## MoWCSi [No. 25]
PET-MAD-S 1.6 (machine-learned potential) results
lowest optical phonon at the zone centre (negative if imaginary): 121.3 cm⁻¹

## Sn-Cu-In compound Sn<sub>2</sub>CuIn [No. 123]
PBEsol results
lowest optical phonon at the zone centre (negative if imaginary): -43.92 cm⁻¹

## Mn-Al compound MnAl [No. 123], at 5 GPa
PBEsol results
lowest optical phonon at the zone centre (negative if imaginary): 356.1 cm⁻¹

## Zn<sub>4</sub>BeSeTe<sub>4</sub> [No. 44]
r2SCAN results
lowest optical phonon at the zone centre (negative if imaginary): 46.14 cm⁻¹
mean electronic relative permittivity: 7.394
long-wavelength refractive index (mean over directions): 2.719

## C54-TiSi<sub>2</sub>, -1.2% biaxial strain in the (001) plane
r2SCAN results
lowest optical phonon at the zone centre (negative if imaginary): 200.5 cm⁻¹

## ordered In<sub>0.2</sub>Al<sub>0.8</sub>P [No. 44], +4.5% shear strain between [100] and [001]
r2SCAN results
lowest optical phonon at the zone centre (negative if imaginary): 77.47 cm⁻¹
mean electronic relative permittivity: 7.760
long-wavelength refractive index (mean over directions): 2.786

## Zr3As4 [I-43d]
PBEsol results
lowest optical phonon at the zone centre (negative if imaginary): 102.7 cm⁻¹

## ordered Cd<sub>0.8</sub>Hg<sub>0.2</sub>S [No. 119]
r2SCAN results
lowest optical phonon at the zone centre (negative if imaginary): 26.15 cm⁻¹
mean lattice thermal conductivity at 300 K: 2.441 W/(m K)
lattice thermal conductivity across the c axis at 300 K: 2.935 W/(m K)
mean lattice thermal conductivity at 300 K with a single isotope of each element: 2.496 W/(m K)

## La4GaPS2 [P2/m]
PET-OMat-S (machine-learned potential) results
lowest optical phonon at the zone centre (negative if imaginary): 77.16 cm⁻¹

## ScIrSi<sub>3</sub> (scandium iridium silicide) [No. 107]
PBEsol results
lowest optical phonon at the zone centre (negative if imaginary): 96.66 cm⁻¹

## Be3ZnSe4 [P-43m], at 7.5 GPa
PBEsol results
lowest optical phonon at the zone centre (negative if imaginary): 94.71 cm⁻¹

## Hf<sub>6</sub>N<sub>2</sub>O [No. 162]
PBEsol results
lowest optical phonon at the zone centre (negative if imaginary): 98.87 cm⁻¹

## NiSi (nickel silicide) [No. 71]
HISS results
remark: doubtful: it relaxed to a cell whose proportions differ from the given one's by over 8%
lowest optical phonon at the zone centre (negative if imaginary): 65.57 cm⁻¹

## CaAgSn3 [I4mm]
PET-OMat-S (machine-learned potential) results
lowest optical phonon at the zone centre (negative if imaginary): 18.74 cm⁻¹

## Ca<sub>2</sub>HgNBi [No. 123]
PET-OMAD-S (machine-learned potential) results
lowest optical phonon at the zone centre (negative if imaginary): 28.54 cm⁻¹

## Zr-Ir-Cu-Al compound ZrIrCuAl [No. 216]
PBEsol results
lowest optical phonon at the zone centre (negative if imaginary): 92.79 cm⁻¹

## ordered Sr<sub>0.5</sub>Ca<sub>0.5</sub>Ag<sub>2</sub>S<sub>2</sub> [No. 12]
HSE06 results
lowest optical phonon at the zone centre (negative if imaginary): 43.70 cm⁻¹

## In<sub>4</sub>NP<sub>2</sub>Bi [No. 25]
N12 results
remark: doubtful: differences from other cells or methods may come from unequal k-meshes, smearings or other settings
lowest optical phonon at the zone centre (negative if imaginary): 25.22 cm⁻¹

## ordered HgS<sub>0.2</sub>Te<sub>0.8</sub> [No. 160]
r2SCAN results
lowest optical phonon at the zone centre (negative if imaginary): 13.15 cm⁻¹

## LiAgAl<sub>2</sub>S<sub>4</sub> (lithium silver aluminum sulfide) [No. 82]
r2SCAN results
lowest optical phonon at the zone centre (negative if imaginary): 68.53 cm⁻¹
mean electronic relative permittivity: 4.632
long-wavelength refractive index (mean over directions): 2.152
birefringence (extraordinary less ordinary index): -0.027

## In<sub>4</sub>Cu<sub>2</sub>SbAsTe<sub>4</sub> [No. 21]
PBEsol results
lowest optical phonon at the zone centre (negative if imaginary): 38.15 cm⁻¹

## purple plague (Al<sub>2</sub>Au) [No. 225], +2.4% biaxial strain in the (001) plane
r2SCAN results
lowest optical phonon at the zone centre (negative if imaginary): 216.1 cm⁻¹

## Sn<sub>2</sub>Si<sub>2</sub>CGe<sub>3</sub> [No. 38]
r2SCAN results
lowest optical phonon at the zone centre (negative if imaginary): 50.36 cm⁻¹

## SnHf<sub>2</sub>S<sub>3</sub>Te<sub>3</sub> [No. 156]
rVV10 results
lowest optical phonon at the zone centre (negative if imaginary): 15.21 cm⁻¹